Computed values

CaFeHf2N4 (Cmcm) | r2SCAN | energy above the convex hull 69 meV atom⁻¹ | cohesive energy per atom 6.25 eV atom⁻¹ | electronic DOS g(EF) 0.22 per eV per atom | bare electronic specific heat coefficient γ 4.08 mJ/(mol K²) | ρ_calc 8.60 g/cm3 | SOC-corrected formation energy -1.416 eV atom⁻¹
Ba2Zr2O5 (P4/mmm) | r2SCAN | energy above the convex hull 95 meV atom⁻¹ | cohesive energy per atom 6.53 eV atom⁻¹ | electronic DOS g(EF) 0.06 per eV per atom | bare electronic specific heat coefficient γ 1.17 mJ/(mol K²) | ρ_calc 6.07 g/cm3
Ba2Sr6RhIn (Fm-3m) | r2SCAN | energy above the convex hull 87 meV atom⁻¹ | cohesive energy per atom 2.42 eV atom⁻¹ | electronic DOS g(EF) 0.76 per eV per atom | bare electronic specific heat coefficient γ 17.8 mJ/(mol K²) | ρ_calc 3.33 g/cm3
V4Ru5Ga (P4/mmm) | r2SCAN | energy above the convex hull 35 meV atom⁻¹ | cohesive energy per atom 5.68 eV atom⁻¹ | electronic DOS g(EF) 0.81 per eV per atom | bare electronic specific heat coefficient γ 19.0 mJ/(mol K²) | ρ_calc 9.65 g/cm3